First-principles data

CrGeMo2 in P4_2/mmc, No. 131 was studied in DFT (r2SCAN), where its field gradient Vzz (Mo) equals -4.54 ×10²¹ V/m², its field gradient's asymmetry (Mo) equals 0.29, its quadrupole coupling size (Mo) equals 2.41 MHz, its highest NQR line (Mo) equals 0.712 MHz, its field gradient Vzz (Cr) equals 1.45 ×10²¹ V/m² and its field gradient's asymmetry (Cr) equals 0.00. Al2La3NiO9 in P321, No. 150 was studied in r2SCAN+U, where its field gradient Vzz (Ni) equals 0.09 ×10²¹ V/m², its field gradient's asymmetry (Ni) equals 0.00, its quadrupole coupling size (Ni) equals 0.362 MHz and its highest NQR line (Ni) equals 0.181 MHz. AgSe5 in Cc was studied in r2SCAN+rVV10, where its field gradient Vzz (Ag) equals -6.01 ×10²¹ V/m² and its field gradient's asymmetry (Ag) equals 0.55. Within DFT (r2SCAN), MoPd7 in I4/mmm, No. 139 is found to have a field gradient Vzz (Mo) of -0.54 ×10²¹ V/m², a field gradient's asymmetry (Mo) of 0.17, a quadrupole coupling size (Mo) of 0.286 MHz and a highest NQR line (Mo) of 0.085 MHz. Within DFT (r2SCAN), CoPdZr6 in I4/mmm, No. 139 is found to have a field gradient Vzz (Co) of -3.84 ×10²¹ V/m², a field gradient's asymmetry (Co) of 0.00, a quadrupole coupling size (Co) of 39.0 MHz, a highest NQR line (Co) of 8.35 MHz, a field gradient Vzz (Pd) of -1.32 ×10²¹ V/m² and a field gradient's asymmetry (Pd) of 0.00. LiO3TiTl in Cmcm, No. 63 was studied in DFT (r2SCAN), where its field gradient Vzz (Ti) equals 2.14 ×10²¹ V/m², its field gradient's asymmetry (Ti) equals 0.57, its quadrupole coupling size (Ti) equals 12.8 MHz and its highest NQR line (Ti) equals 2.65 MHz. CsYMo2O8 in P2/c was studied in DFT (r2SCAN), where its field gradient Vzz (Cs) equals 7.19 ×10²¹ V/m², its field gradient's asymmetry (Cs) equals 0.41, its quadrupole coupling size (Cs) equals 0.596 MHz, its highest NQR line (Cs) equals 0.125 MHz, its field gradient Vzz (Y) equals -6.62 ×10²¹ V/m² and its field gradient's asymmetry (Y) equals 0.03. Within DFT (r2SCAN), AsGe3La2Ni4 in P4mm, No. 99 is found to have a field gradient Vzz (As) of 12.3 ×10²¹ V/m², a field gradient's asymmetry (As) of 0.00, a quadrupole coupling size (As) of 92.4 MHz and a highest NQR line (As) of 46.2 MHz. Within DFT (r2SCAN), Co2MgNb2 in P4/mbm, No. 127 is found to have a field gradient Vzz (Mg) of 1.04 ×10²¹ V/m², a field gradient's asymmetry (Mg) of 0.00, a quadrupole coupling size (Mg) of 4.99 MHz, a highest NQR line (Mg) of 1.50 MHz, a field gradient Vzz (Nb) of 6.07 ×10²¹ V/m² and a field gradient's asymmetry (Nb) of 0.62. Hf2PdSb in P2_1/m, No. 11 was studied in DFT (r2SCAN), where its field gradient Vzz (Pd) equals -8.93 ×10²¹ V/m², its field gradient's asymmetry (Pd) equals 0.54, its quadrupole coupling size (Pd) equals 142 MHz, its highest NQR line (Pd) equals 40.7 MHz, its field gradient Vzz (Sb) equals 4.12 ×10²¹ V/m² and its field gradient's asymmetry (Sb) equals 0.93. Within DFT (r2SCAN), Sr5CrN5 in C2/m is found to have a field gradient Vzz (Cr) of 0.59 ×10²¹ V/m², a field gradient's asymmetry (Cr) of 0.12, a quadrupole coupling size (Cr) of 2.14 MHz and a highest NQR line (Cr) of 1.07 MHz. W2O3(PO4)2 in Pnnm was studied in DFT (r2SCAN), where its field gradient Vzz (W) equals 15.8 ×10²¹ V/m², its field gradient's asymmetry (W) equals 0.93, its field gradient Vzz (P) equals -1.95 ×10²¹ V/m² and its field gradient's asymmetry (P) equals 0.46. PdSmTl in P-62m, No. 189 was studied in DFT (r2SCAN), where its field gradient Vzz (Tl) equals -17.6 ×10²¹ V/m² and its field gradient's asymmetry (Tl) equals 0.15. MgNi14W in P4/mmm, No. 123 was studied in DFT (r2SCAN), where its field gradient Vzz (Mg) equals 0.01 ×10²¹ V/m², its field gradient Vzz (W) equals -2.93 ×10²¹ V/m² and its field gradient's asymmetry (W) equals 0.00. GaVZr in Pnma, No. 62 was studied in DFT (r2SCAN), where its field gradient Vzz (Zr) equals 2.63 ×10²¹ V/m², its field gradient's asymmetry (Zr) equals 0.24, its quadrupole coupling size (Zr) equals 11.2 MHz, its highest NQR line (Zr) equals 3.32 MHz, its field gradient Vzz (V) equals 2.22 ×10²¹ V/m² and its field gradient's asymmetry (V) equals 0.21. Within DFT (r2SCAN), AlB3Ni6 in Cmc2_1, No. 36 is found to have a field gradient Vzz (Al) of 3.03 ×10²¹ V/m², a field gradient's asymmetry (Al) of 0.53, a quadrupole coupling size (Al) of 10.8 MHz and a highest NQR line (Al) of 3.08 MHz.